Computed values

Calculations on cubic LiMgB (F$\bar{4}$3m) with DFT-PBEsol yield a volume of the conventional unit cell (12 atoms) of 175.6 Å³.